| Compound | Space group | System | Theory | Remark | (2+/1+) CTL above the VBM [eV] | (2+/1+) CTL below the CBM [eV] | (1+/0) CTL above the VBM [eV] | Donor ionization energy (1+/0) [eV] | (0/2−) CTL above the VBM [eV] | (0/2−) CTL below the CBM [eV] |
|---|---|---|---|---|---|---|---|---|---|---|
| ErMoO4Cl | C2/m | O_{i} center | HSE06 | 4f levels left out | 0.72 | 3.04 | 0.92 | 2.84 | 2.01 | 1.75 |